Computed values

- MoO2(010) [P2_1/c]/SrMg2Bi2(0001) [P-3m1] junction: r2SCAN+rVV10 (remark: this method failed a lab check: work of separation) work of separation W_sep 0.99 J m⁻²